DFT results

crystal; symmetry; functional; result
MnRbP2S7; C2, no. 5; r2SCAN+rVV10; "⟨V_Bader⟩(Rb) 28.3 Å3; ⟨V_Bader⟩(Mn) 10.3 Å3; ⟨V_Bader⟩(P) 9.9 Å3; ⟨V_Bader⟩(S) 29.1 Å3"
Al9Cu2Sr; I4_1/amd, no. 141; r2SCAN meta-GGA; "⟨V_Bader⟩(Sr) 18.6 Å3; ⟨V_Bader⟩(Cu) 20.7 Å3; ⟨V_Bader⟩(Al) 16.1 Å3"
CoNi2Pt; I4/mmm; r2SCAN meta-GGA; "⟨V_Bader⟩(Co) 10.1 Å3; ⟨V_Bader⟩(Ni) 10.4 Å3; ⟨V_Bader⟩(Pt) 16.8 Å3"
ordered Ba0.75Sr0.25Ag; Pmm2, no. 25; r2SCAN meta-GGA; "⟨V_Bader⟩(Ba) 33.6 Å3; ⟨V_Bader⟩(Sr) 25.0 Å3; ⟨V_Bader⟩(Ag) 39.1 Å3"
In2CuIr; Amm2, no. 38; r2SCAN meta-GGA; "⟨V_Bader⟩(Ir) 20.9 Å3; ⟨V_Bader⟩(Cu) 14.3 Å3; ⟨V_Bader⟩(In) 17.0 Å3"
Fr2CaAt4; I4/mmm; r2SCAN+rVV10; "⟨V_Bader⟩(Fr) 48.8 Å3; ⟨V_Bader⟩(Ca) 14.5 Å3; ⟨V_Bader⟩(At) 62.0 Å3"
In3Ca4Ge; Pmm2, no. 25; r2SCAN meta-GGA; "⟨V_Bader⟩(Ca) 16.4 Å3; ⟨V_Bader⟩(In) 42.9 Å3; ⟨V_Bader⟩(Ge) 40.2 Å3"
NiCoSe4; C2/m; r2SCAN+rVV10; "⟨V_Bader⟩(Ni) 10.4 Å3; ⟨V_Bader⟩(Co) 10.2 Å3; ⟨V_Bader⟩(Se) 21.7 Å3"